Simulation summary

[r2SCAN+rVV10] boron arsenide (110) on a Ca3GeO(121) substrate: work per unit area to separate the interface into two free surfaces = 0.928 J/m^2, shortest interatomic distance across the interface = 2.87 Å
[r2SCAN+rVV10] C2/m Ga2O3(100) on Fm-3m MgO(100): reversible work per unit area to separate the interface into two free surfaces = 2.06 J/m^2, shortest interatomic distance across the interface = 2.05 Å, interface dipole potential step = 1.34 eV
[r2SCAN+rVV10] Fm-3m Pd(111) on P63/mmc Li3As(0001) (remark: this method failed a lab check: work of separation): work per unit area to separate the interface into two free surfaces = 1.69 J/m^2
[r2SCAN+rVV10] Ti3Ge(110) on a Cu2SnTe3(010) substrate: work per unit area to separate the interface into two free surfaces = 2.22 J/m^2, shortest interatomic distance across the interface = 2.39 Å, contact potential V_c = -0.96 eV
[r2SCAN+rVV10] titanium monosilicide (210) on a beryllium silicon nitride (010) substrate (remark: this method failed a lab check: work of separation): work per unit area to separate the interface into two free surfaces = 1.98 J/m^2
[r2SCAN+rVV10] Fd-3m C(100) on C2/c Nb2O5(111): work per unit area to separate the interface into two free surfaces = 1.36 J/m^2, shortest interatomic distance across the interface = 1.38 Å, interface dipole barrier = 0.682 eV
[r2SCAN+rVV10] hexagonal molybdenum disulfide (0001) on an aluminum antimonide (111)B substrate: work per unit area to separate the interface into two free surfaces = 0.352 J/m^2, shortest interatomic distance across the interface = 2.42 Å, interface dipole barrier = 0.247 eV
[r2SCAN+rVV10] Pnma Cd2GeAs4(100) on Fm-3m CaF2(111): work per unit area to separate the interface into two free surfaces = 0.297 J/m^2, shortest interatomic distance across the interface = 3.12 Å, interface dipole barrier = -0.0392 eV
[r2SCAN+rVV10] P21/m HfSe3(10-1) on R-3m YOF(0001): work per unit area to separate the interface into two free surfaces = 0.445 J/m^2, shortest interatomic distance across the interface = 2.25 Å, interface dipole barrier = 0.867 eV
[r2SCAN+rVV10] molybdenum disilicide (001) on a trinickel phosphide (110) substrate: work per unit area to separate the interface into two free surfaces = 3.10 J/m^2, shortest interatomic distance across the interface = 2.18 Å, contact potential V_c = -0.260 eV
[r2SCAN+rVV10] bismuth selenide (0001) on a barium germanate (001) substrate: work per unit area to separate the interface into two free surfaces = 0.28 J/m^2, shortest interatomic distance across the interface = 2.95 Å, interface dipole barrier = 0.40 eV
[r2SCAN+rVV10] zinc tin antimonide (101) on a silver gallium telluride (101) substrate, lattice match 2: reversible work per unit area to separate the interface into two free surfaces = 0.71 J/m^2, shortest interatomic distance across the interface = 2.55 Å
[r2SCAN+rVV10] niobium arsenide (101) on a tetragonal zirconia(101) substrate, lattice match 3 (remark: this method failed a lab check: work of separation): work per unit area to separate the interface into two free surfaces = 1.52 J/m^2
[r2SCAN+rVV10] ruthenium(0001)/ε-TaN-structured tantalum nitride (10−11) stack: reversible work per unit area to separate the interface into two free surfaces = 3.86 J/m^2, W_adh (upper limit 2 × metal surface energy) = 3.86 J/m^2, wetting angle = 79 deg, equilibrium interfacial distance d_0 = 1.73 Å
[r2SCAN+rVV10] calcium fluoride (111) on a potassium bromide (100) substrate: work per unit area to separate the interface into two free surfaces = 0.236 J/m^2, shortest interatomic distance across the interface = 2.83 Å, interface dipole barrier = 0.423 eV
[r2SCAN+rVV10] P41212 TeO2(101) on I4/mmm Ba2ZnN2(001): work per unit area to separate the interface into two free surfaces = 1.53 J/m^2, shortest interatomic distance across the interface = 1.94 Å